DFT results

monoclinic In3SbS4 (#12) / r²SCAN+rVV10 / magnetic moment per formula unit 0.00 μB
Y2InAl (Amm2) / r²SCAN / magnetic moment 0.51 μB per formula unit